When Na$_4$Cu$_3$Cr$_6$S$_{12}$ [No. 1] is calculated with r²SCAN+rVV10, the total spin moment is 19.0 μB per formula unit.

We ran r²SCAN+rVV10 on IrSbSe$_4$ [No. 12] and found that its total spin moment per formula unit is 0.00 μB.

When NiCr$_2$V$_3$(PO$_4$)$_6$ [No. 1] is calculated with r²SCAN+U, the total spin moment per formula unit is 1.00 μB.

When Li$_2$NbH$_7$ [No. 139] is calculated with r²SCAN, the net moment per formula unit is 0.00 μB.

When Cs4ScNp3S8 [R-3m] is calculated with r²SCAN+rVV10, the net magnetic moment is 12.0 μB/formula unit.

We ran r²SCAN on La$_3$Ru$_4$Ir$_4$B$_6$ [No. 69] and found that its net moment is 0.00 μB/formula unit.

When HfCoGe [Pnma] is calculated with GGA-PBE, the magnetic moment per formula unit is 0.00 μB.

When barringerite (diiron phosphide) is calculated with HSE (remark: in its own antiferromagnetic order), the net magnetisation per formula unit is 0.00 Bohr magnetons.

We ran r²SCAN on MnGaB [No. 63] and found that its magnetic moment per formula unit is 0.00 μB.

When MgGd$_4$Ga$_{12}$ [No. 229] is calculated with PBE+U, the magnetic moment per formula unit is 0.00 μB.

We ran GGA-PBE on Ta$_3$BN [No. 62] and found that its total magnetic moment is 0.00 μB per formula unit.

We ran r²SCAN on CePt4In [F-43m] (remark: the magnetic order is undecided) and found that its net moment per formula unit is 0.15 μB.

We ran r²SCAN on La$_3$Fe$_3$Ga [No. 63] and found that its net magnetisation per formula unit is 0.00 Bohr magnetons.

When Sn$_2$MoO$_4$ [No. 1] is calculated with r²SCAN+rVV10, the net moment per formula unit is 0.00 μB.

We ran r²SCAN on Cu$_2$VO$_5$ [No. 14] and found that its total spin moment is 0.00 μB per formula unit.

We ran r²SCAN+U on Sr$_2$MnSbO$_6$ [No. 87] and found that its magnetic moment per formula unit is 4.0 μB.

When half-Heusler YPdSb is calculated with r²SCAN, the net magnetic moment is 0.00 μB per formula unit.

When Lu3Ge4 [Cmcm] is calculated with r²SCAN, the total magnetic moment is 0.00 μB per formula unit.

We ran HSE on Sc$_4$Ga$_2$O$_9$ [No. 36] and found that its total spin moment per formula unit is 0.00 μB.

When TbRhSb [No. 62] is calculated with r²SCAN (remark: 4f moments left out), the magnetic moment per formula unit is 0.00 μB.

We ran optPBE-vdW on Co3PdNi4 [Cm] (remark: another spin order may be lower) and found that its magnetic moment per formula unit is 7.83 μB.

When Sm$_2$BiSb [No. 194] is calculated with r²SCAN (remark: 4f moments left out), the total magnetic moment is 0.00 μB per formula unit.

We ran r²SCAN+SOC on L12 CoPt$_3$ (remark: doubtful: the run may have ended in a false, metastable or unconverged electronic or spin state) and found that its total magnetic moment is 3.19 μB per formula unit.

When Mn$_2$Ga [No. 194] is calculated with r²SCAN, the net magnetic moment is 0.00 μB per formula unit.